Calculated properties

HSE06 hybrid DFT predicts that O vacancy in amorphous MgAl2O4 (mean over sites) (remark: this method missed its lab check; a learned potential made the glass; only 1 of 6 sites gave a value) has a vertical level above valence band (charge 0 to -1) of 5.93 eV and a vertical level below conduction band (charge 0 to -1) of -0.86 eV. HSE06 hybrid DFT gives lanthanum at the silicon position (La_Si) in a-SiNO (atomic ratio Si:N:O = 36.4:18.2:45.5) (mean over sites) (remark: this method missed its lab check in oxides; a learned potential made the glass; HSE06 spreads holes too much in silica; only 3 of 6 sites gave a value) a vertical level above valence band (charge -1 to 0) of 0.33 eV and a vertical level below conduction band (charge -1 to 0) of 5.12 eV. HSE06 hybrid DFT gives silver at the aluminum position (Ag_Al) in a-AlO (atomic ratio Al:O = 40:60) (mean over sites) (remark: this method missed its lab check; a learned potential made the glass) a vertical level above valence band (charge -2 to -1) of 0.99 eV and a vertical level below conduction band (charge -2 to -1) of 4.47 eV. HSE06 hybrid DFT gives gallium at the silicon position (Ga_Si) in a-HfSiO (atomic ratio Hf:Si:O = 16.7:16.7:66.7) (mean over sites) (remark: this method missed its lab check; a learned potential made the glass; only 3 of 6 sites gave a value; often inside a band) a vertical level above valence band (charge -2 to -3) of 6.22 eV and a vertical level below conduction band (charge -2 to -3) of -0.34 eV. HSE06 hybrid DFT predicts that hydrogen at the oxygen position (H_O) in a-SiNO (atomic ratio Si:N:O = 40:40:20) (mean over sites) (remark: this method missed its lab check in oxides; a learned potential made the glass; only 2 of 6 sites gave a value) has a vertical level above valence band (charge +1 to 0) of 4.06 eV and a vertical level below conduction band (charge +1 to 0) of 0.86 eV. HSE06 hybrid DFT predicts that the oxygen self-interstitial (O_i) in a-GeO (atomic ratio Ge:O = 33.3:66.7) (mean over sites) (remark: this method missed its lab check; a learned potential made the glass; only 3 of 6 sites gave a value) has a vertical level above valence band (charge 0 to +1) of -0.13 eV and a vertical level below conduction band (charge 0 to +1) of 5.36 eV. HSE06 hybrid DFT gives tantalum at the zirconium position (Ta_Zr) in a-ZrAlO (atomic ratio Zr:Al:O = 18.2:18.2:63.6) (mean over sites) (remark: this method missed its lab check; a learned potential made the glass) a vertical level above valence band (charge 0 to +1) of 3.19 eV, a vertical level below conduction band (charge 0 to +1) of 2.08 eV, a vertical level above valence band (charge -1 to 0) of 3.79 eV and a vertical level below conduction band (charge -1 to 0) of 1.46 eV. HSE06 hybrid DFT predicts that holes trapped by the film itself in a-HfSiNO (atomic ratio Hf:Si:N:O = 18.2:18.2:18.2:45.5) (mean over sites) (remark: this method missed its lab check in oxides; a learned potential made the glass) has a vertical level above valence band (charge +1 to 0) of 1.99 eV and a vertical level below conduction band (charge +1 to 0) of 2.39 eV.